At the r2SCAN+U level, NaLaCoWO6 (P21) shows an incompressibility of 139 GPa.

According to r2SCAN+rVV10, Sr5Ge2Bi (I4/mcm) has an incompressibility of 35 GPa.

At the r2SCAN level, Sc5Ru2 intermetallic (C2/c) shows an incompressibility of 80 GPa.

According to r2SCAN, gold aluminum germanide (Au8Al2Ge) (C2/m) has an incompressibility of 118 GPa.

At the r2SCAN level, Y2ScCu6 intermetallic (P6/mmm) shows an incompressibility of 90 GPa.

At the r2SCAN level, MoCo4Ga3 intermetallic (P4/mmm) shows an incompressibility of 223 GPa.

According to r2SCAN, calcium gallium oxide (Ca5Ga6O14) (Cmc21) has an incompressibility of 106 GPa.

At the r2SCAN level, Sr2Ag3Au (Cm) shows an incompressibility of 51 GPa.

According to r2SCAN, Sc2SbS (R-3m) has an incompressibility of 84 GPa.

According to r2SCAN, RuPdPt4 (P4/mmm) has an incompressibility of 265 GPa.

At the PBEsol level, ordered Ba0.25Sr0.75BrI (I4mm) shows an incompressibility of 28 GPa.

At the PBEsol level, Ta7Co intermetallic (Im-3m) shows an incompressibility of 211 GPa.

At the PET-OMAD-S (machine-learned potential) level, cesium magnesium arsenide (CsMgAs) (P4/nmm) shows an incompressibility of 22 GPa.

According to SevenNet-l3i5+D3(BJ) (machine-learned potential), ordered Si0.25Ge0.75SSe (Imm2) (remark: doubtful: it relaxed to a cell whose proportions differ from the given one's by over 8%) has an incompressibility of 16 GPa.

According to r2SCAN, Zr2CTe (P63/mmc) has an incompressibility of 142 GPa.

At the r2SCAN level, potassium iron fluoride (KFeF6) (R-3) shows an incompressibility of 23 GPa.

According to r2SCAN+U, brannerite-type MnV2O6 (C2/m) has an incompressibility of 79 GPa.

According to r2SCAN, Pd2ZnSi (Cmcm) has an incompressibility of 150 GPa.

According to r2SCAN, barium niobium arsenide (BaNb2As2) (I4/mmm) has an incompressibility of 80 GPa.

According to r2SCAN, Sc4Zr2Al2ON (I4/mmm) has an incompressibility of 124 GPa.

At the r2SCAN+D4 level, ScSbTe3 (Pnma) shows an incompressibility of 25 GPa.

According to r2SCAN, Ba2InAl7 (P-4m2) has an incompressibility of 52 GPa.

At the r2SCAN level, NaScP2S6 (Fdd2) shows an incompressibility of 17 GPa.

According to r2SCAN, ordered Mg2IrSn0.5Ge0.5 (P-6m2) has an incompressibility of 107 GPa.

According to r2SCAN, Ti6In2Si (P-62m) has an incompressibility of 105 GPa.

At the PBEsol level, beryllium cadmium mercury telluride (BeCd2HgTe4) (I-42m) shows an incompressibility of 45 GPa.

At the PBEsol level, vanadium niobium carbide (V4NbC4) (I4/m) shows an incompressibility of 250 GPa.

According to r2SCAN+rVV10, strontium gallium tin arsenide (Sr2GaSnAs) (P21/m) has an incompressibility of 35 GPa.

At the r2SCAN+rVV10 level, ordered GaSb0.75P0.25 (I-42m) shows an incompressibility of 63 GPa.

At the r2SCAN+rVV10 level, VSCl (C2/m) shows an incompressibility of 35 GPa.

At the r2SCAN+U level, Mg14CoMnO16 (P4/mmm) shows an incompressibility of 168 GPa.

At the r2SCAN level, AlOF (P21/c) shows an incompressibility of 122 GPa.